Simulation summary

We ran r2SCAN on intermetallic Sr2CaAu6 [P6/mmm, No. 191] and found that its formation energy is -0.76 eV atom⁻¹.